Calculated properties

crystal; symmetry; theory; remark; total spin moment [μB per formula unit]
Be4TeO7; F-43m; DFT-r2SCAN; -; 0.00
SrMn4O8; P2_1/c; DFT-r2SCAN; the magnetic order is undecided; 3.00
AgNi; P4/mmm; DFT-r2SCAN; -; 0.40
NiFe; R-3m; DFT-PBE; -; 3.21
Rb2AuScCl6; Fm-3m; r2SCAN+rVV10; -; 0.00
BaLaPS; Pnma; r2SCAN+rVV10; -; 0.00
Nb3Cl8; P-3m1; r2SCAN+rVV10; -; 0.00
Zr3B4P; P-6m2; DFT-r2SCAN; -; 0.00